GeKNO (space group Pca21, No. 29) was studied in r2SCAN, where its effective mass of holes in the a direction equals 2.9 m0, its hole effective mass along the c axis equals 3.2 m0 and its hole effective mass along b equals 8.4 m0.
Within r2SCAN+U+rVV10, InVI2F (space group P4/mmm) is found to have an in-plane (ab) hole effective mass of 0.37 m0 and a hole effective mass along the c axis of 0.42 m0.
ordered K1.5Na0.5NpS3 (space group C2/m, No. 12) was studied in r2SCAN+rVV10, where its effective mass of holes in the a direction equals 5.7 m0.
Al2GeSe4 (space group Cccm, No. 66) was studied in r2SCAN, where its hole effective mass along the c axis equals 0.30 m0, its hole effective mass along b equals 0.63 m0 and its effective mass of holes in the a direction equals 2.8 m0.
F7KNa2Zn2 (space group I4/mmm, No. 139) was studied in r2SCAN, where its in-plane (ab) hole effective mass equals 1.5 m0.
Within r2SCAN+rVV10, Cs4F2H3K (space group Immm, No. 71) is found to have a hole effective mass along b of 0.94 m0 and an effective mass of holes in the a direction of 1.2 m0.
Within r2SCAN+rVV10, Cs2P2Rb2Zn (space group R-3m, No. 166) is found to have an in-plane (ab) hole effective mass of 2.0 m0 and a hole effective mass along the c axis of 1.2 m0.
Within r2SCAN, CF5La3 (space group C2/c, No. 15) is found to have an effective mass of holes at 4° to the ab-plane normal of 7.0 m0, a hole effective mass along b of 11 m0 and an effective mass of holes at 4° to the a-axis of 12 m0.
Within r2SCAN, P2Pb2S6 (space group P21/c, No. 14) is found to have a hole effective mass along b of 1.5 m0, a mh* at 5° from [10−1] of 2.3 m0 and an effective mass of holes at 25° to the bc-plane normal of 2.4 m0.
Within r2SCAN, AgMnO8Se2 (space group P-1, No. 2) is found to have a mh* at 11° from [1−11] of 3.2 m0, a hole effective mass mh* at 13° from [010] of 5.2 m0 and a mh* at 25° from [10−1] of 29 m0.
Within r2SCAN+U+rVV10, TlMnSnBr5 (space group C2/c) is found to have a hole eff. mass (6° from c) of 0.67 m0, a hole effective mass along b of 4.8 m0 and an effective mass of holes at 6° to the bc-plane normal of 13 m0.
C2H3Cl3 (space group Pnma, No. 62) was studied in r2SCAN+rVV10, where its hole effective mass along the c axis equals 1.7 m0, its hole effective mass along b equals 4.9 m0 and its effective mass of holes in the a direction equals 15 m0.
CoMn3O8 (space group R-3m, No. 166) was studied in r2SCAN+U, where its in-plane (ab) hole effective mass equals 5.2 m0 and its hole effective mass along the c axis equals 10 m0.
Within r2SCAN+rVV10, Cl3CsNa2 (space group Immm, No. 71) is found to have a hole effective mass along b of 1.4 m0, an effective mass of holes in the a direction of 3.4 m0 and a hole effective mass along the c axis of 3.9 m0.
Within r2SCAN+rVV10, GaCl4 (space group C2/m) is found to have a hole effective mass along b of 2.7 m0, an effective mass of holes in the a direction of 2.8 m0 and a mh* (⊥ ab plane) of 35 m0.
Within r2SCAN+rVV10, C13H16N2O9 (space group P21) is found to have a hole effective mass along b of 18 m0.